With MACE-MPA-0 (machine-learned potential), we obtain for FeNiS4 in P2/m a unit cell volume of 84.12 Å³ and a number of atoms in the cell of 6. With PET-OMat-S (machine-learned potential), we obtain for ZrTiN2 in C2/m a unit cell volume of 262.3 Å³, a number of atoms in the cell of 24 and a volume per atom of 10.93 Å³. Calculations on H3Na2Rb in Immm with PET-MAD-S 1.6 (machine-learned potential) yield a unit cell volume (Z = 2) of 215.1 Å³. Calculations on Ca3Pt4Zn in I4/mmm with DFT-PBEsol yield a unit cell volume (16 atoms) of 290.3 Å³ and a volume per atom of 18.14 Å³. Calculations on Hf3SSe5 in Cm with r²SCAN+D3(BJ) yield a unit cell volume (18 atoms) of 446.3 Å³. With DFT (r2SCAN), we obtain for NbS3Sr in Pm-3m a unit cell volume of 113.2 Å³, a number of formula units Z of 1 and a volume per atom of 22.64 Å³. With DFT-PBEsol, we obtain for Cu2GeTe3 in Imm2 a unit cell volume (12 atoms) of 314.9 Å³ and a volume per atom of 26.24 Å³. With DFT (r2SCAN), we obtain for AuCaGa in Imm2 a unit cell volume (Z = 4) of 256.2 Å³ and a volume per atom of 21.35 Å³. With SevenNet-0 (machine-learned potential), we obtain for Au5PdSn6 in P-3m1 a unit cell volume of 280.5 Å³ and a number of formula units Z of 1. With DFT (r2SCAN), we obtain for Si5Y in P-3m1 a unit cell volume of 241.8 Å³ and a number of atoms in the cell of 12. Calculations on Pt in Fm-3m with MS2 yield a unit cell volume of 59.53 Å³ and a number of atoms in the cell of 4. Calculations on AuScSn in P-62m with PET-MAD-S 1.6 (machine-learned potential) yield a unit cell volume of 189.3 Å³ and a number of atoms in the cell of 9. With PET-OMat-S (machine-learned potential), we obtain for LiO6RbTa2 in Fm-3m a unit cell volume of 517.9 Å³, a number of formula units Z of 4 and a volume per atom of 12.95 Å³. Calculations on Ba2O6SnTi in Fm-3m with DFT (r2SCAN) yield a unit cell volume of 540.9 Å³ and a number of atoms in the cell of 40. With DFT (r2SCAN), we obtain for Nb2Se5 in I4/mmm a unit cell volume of 555.6 Å³ and a number of formula units Z of 2. With DFT-PBEsol, we obtain for Li5AuCu4 in Cmmm a unit cell volume of 261.6 Å³ and a number of formula units Z of 2. Calculations on B2HgO4 in C2/c with DFT (r2SCAN) yield a unit cell volume (Z = 4) of 322.0 Å³. Calculations on Sr3Th2NpN6 in C2/m with DFT (r2SCAN) yield a unit cell volume of 427.0 Å³ and a number of atoms in the cell of 24. Calculations on GePd3Si2Ti3 in P-6 with mBEEF yield a unit cell volume of 132.7 Å³ and a number of atoms in the cell of 9. Calculations on CTe2 in Pbcn with DFT (LDA) yield a unit cell volume (Z = 4) of 369.8 Å³. Calculations on Al4GaZn7 in P-3m1 with DFT (r2SCAN) yield a unit cell volume (12 atoms) of 182.4 Å³. Calculations on B1 InN with PBEsol+D3(BJ) yield a unit cell volume (8 atoms) of 97.79 Å³. With DFT (r2SCAN), we obtain for F6K2NNa in Fm-3m a unit cell volume of 519.1 Å³ and a number of atoms in the cell of 40. Calculations on AsPd2Sn in P21/c with r²SCAN+rVV10 yield a unit cell volume (16 atoms) of 290.1 Å³.